Q: What does r²SCAN+rVV10 give for CsKNaAlH₂F₄ (I4̄m2)?
A: The magnetic moment is 0.0 μB per atom.

Q: What does DFT-PBEsol give for the Sc-Ta-Ru compound ScTaRu₂ (Fm3̄m)?
A: The magnetic moment is 0.0 μB per atom.

Task: estimate the DFT-r2SCAN result for Dy₃O₄I (P4/mmm) (remark: 4f moments left out).
Answer: magnetic moment 0.0 μB per atom

Task: estimate the DFT-r2SCAN result for CrSbSe₂ (R3̄m).
Answer: magnetic moment 0.0 μB per atom